Computed values

According to r2SCAN meta-GGA, BiBO3 (bismuth orthoborate) (P21/c) has a shear modulus μ of 33.3 GPa, a Young's modulus (Y) of 84.8 GPa, a Poisson's ratio ν of 0.27, a D_calc of 6.77 g/cm^3, a modulus of hydrostatic compression of 60.8 GPa and a universal anisotropy index A^U of 2.0.

At the r2SCAN meta-GGA level, CuV4S8 (F-43m) shows a shear modulus μ of 22.3 GPa, a Young's modulus (Y) of 61.2 GPa, a Poisson's ratio ν of 0.37, a D_calc of 3.84 g/cm^3, a modulus of hydrostatic compression of 78.1 GPa and a universal anisotropy index A^U of 0.07.